First-principles data

Hg1 O2 Si1 (Fd-3m, no. 227)
functional: DFT-r2SCAN
unit cell volume: 435.5 Å³
number of atoms in the cell: 32

Al3NPSb (P3m1)
functional: PET-MAD-S 1.6 (machine-learned potential)
conventional cell volume: 115.1 Å³
number of formula units Z: 1

Ni3Ti-type ZrPt3
functional: DFT-r2SCAN
unit cell volume: 260.5 Å³
number of atoms in the cell: 16
volume per atom: 16.28 Å³

Ni8 P1 (I4/mmm, no. 139)
functional: DFT-PBEsol
conventional cell volume: 184.8 Å³
number of atoms in the cell: 18